Calculated properties

We ran SevenNet-0 (machine-learned potential) on orthorhombic GeHfO$_{4}$ (Cmmm) and found that its cell volume V is 134.4 Å³, its number of atoms in the cell is 12 and its volume per atom is 11.20 Å³. We ran PET-OMat-S+D3(BJ) (machine-learned potential) on monoclinic Ga$_{2}$Sb$_{2}$S$_{3}$Te$_{3}$ (Cm) and found that its unit cell volume is 544.7 Å³, its number of formula units Z is 2 and its volume per atom is 27.23 Å³. When BaPbTi2O6 (P4/mmm) is calculated with PBE, the volume of the unit cell (10 atoms) is 127.5 Å³ and the volume per atom is 12.75 Å³. When Y6ScGaN8 (P2/m) is calculated with PET-OMAD-S (machine-learned potential), the cell volume V is 213.0 Å³ and the number of atoms in the cell is 16. We ran r2SCAN+rVV10 on tetragonal CaTi$_{2}$Ir$_{2}$ (I4/mmm) and found that its cell volume is 192.0 Å³ and its number of atoms in the cell is 10. We ran HSE06 on hexagonal MgRh$_{5}$ (P-62m) and found that its conventional cell volume (Z = 1) is 83.14 Å³. When tetragonal CuGaSiSe$_{4}$ (I-4) is calculated with r²SCAN, the volume of the unit cell (Z = 2) is 325.8 Å³ and the volume per atom is 23.27 Å³. We ran r²SCAN on Mg3Pd3Ga2 (Cmcm) and found that its unit cell volume (Z = 4) is 545.0 Å³. We ran r²SCAN on V2CrB2P2 (P63/mmc) and found that its unit cell volume (Z = 2) is 146.4 Å³. We ran r²SCAN on Ru8Al (I4/mmm) and found that its volume of the unit cell (Z = 2) is 249.2 Å³. When cubic Ba$_{2}$TiRuO$_{6}$ (Fm-3m) is calculated with r²SCAN, the conventional cell volume (40 atoms) is 510.8 Å³. When tetragonal PtAg$_{5}$ (P4/mmm) is calculated with PBEsol, the conventional cell volume is 97.65 Å³ and the number of atoms in the cell is 6. When monoclinic CsBi (P2$_{1}$/c) is calculated with PBE, the volume of the conventional unit cell is 849.8 Å³ and the number of formula units Z is 8. When hexagonal CaBi$_{2}$HfO$_{6}$ (P-6m2) is calculated with r²SCAN, the unit cell volume is 156.5 Å³ and the number of formula units Z is 1. When WMoCuAl5 (P4/mmm) is calculated with SevenNet-l3i5 (machine-learned potential), the unit-cell volume is 118.3 Å³, the number of formula units Z is 1 and the volume per atom is 14.78 Å³. When trigonal SrCaCd$_{2}$Sn$_{2}$ (P3m1) is calculated with r²SCAN, the unit cell volume is 167.2 Å³ and the number of atoms in the cell is 6. We ran r²SCAN on monoclinic FrGaH$_{3}$ (C2/m) and found that its unit cell volume (Z = 4) is 415.2 Å³ and its volume per atom is 20.76 Å³. We ran vdW-DF-cx on trigonal As$_{5}$P$_{3}$ (P3m1) (remark: doubtful: it relaxed to a cell whose proportions differ from the given one's by over 8%) and found that its cell volume (8 atoms) is 179.2 Å³ and its volume per atom is 22.40 Å³. When rhombohedral ordered Cd$_{0.5}$Zn$_{0.5}$Se (R3m) is calculated with LDA, the conventional cell volume (hexagonal axes) is 290.0 Å³ and the number of atoms in the cell is 12. When Au5Ag (Cmmm) is calculated with PBEsol, the cell volume (12 atoms) is 203.1 Å³ and the volume per atom is 16.93 Å³. When Zn16Ga8AsO16N7 (Pm) is calculated with B3LYP, the conventional cell volume (48 atoms) is 600.5 Å³. We ran PBEsol on rhombohedral Pd$_{2}$SnPbF$_{12}$ (R-3m) and found that its cell volume V (hexagonal axes, Z = 3) is 630.4 Å³. When orthorhombic Cs$_{2}$ZnTe$_{2}$ (Ibam) is calculated with r2SCAN+rVV10, the cell volume (Z = 4) is 838.0 Å³. We ran PET-OMat-S (machine-learned potential) on rhombohedral Cs$_{4}$BeAs$_{2}$ (R-3m) and found that its unit cell volume (hexagonal axes, 21 atoms) is 935.3 Å³. We ran GFN1-xTB (tight binding) on monoclinic Ga$_{6}$PAs$_{5}$ (Cm) and found that its cell volume V is 570.6 Å³, its number of formula units Z is 2 and its volume per atom is 23.77 Å³. We ran r²SCAN on rhombohedral Ta$_{2}$Nb$_{5}$ (R-3m) and found that its cell volume (hexagonal axes) is 378.7 Å³ and its number of formula units Z is 3. We ran PBEsol on orthorhombic cesium lead iodide (Cmcm) and found that its conventional cell volume is 887.0 Å³, its number of atoms in the cell is 20 and its volume per atom is 44.35 Å³. When tetragonal ordered Zr$_{0.5}$Ti$_{0.5}$O$_{2}$ (I4$_{1}$/a) is calculated with PBEsol, the unit cell volume (24 atoms) is 254.8 Å³. When rhombohedral Tl$_{2}$Hf$_{5}$N$_{4}$ (R-3m) is calculated with r²SCAN, the cell volume (hexagonal axes) is 495.0 Å³ and the number of atoms in the cell is 33. When orthorhombic TiCo (Pnma) is calculated with HSE06, the unit-cell volume (8 atoms) is 103.3 Å³. We ran SevenNet-l3i5+D3(BJ) (machine-learned potential) on hexagonal InGa$_{2}$N$_{3}$ (P6$_{3}$mc) and found that its volume of the conventional unit cell (Z = 2) is 154.6 Å³. We ran r²SCAN on HfSnO4 (Pmn21) and found that its volume of the conventional unit cell (12 atoms) is 147.4 Å³ and its volume per atom is 12.28 Å³.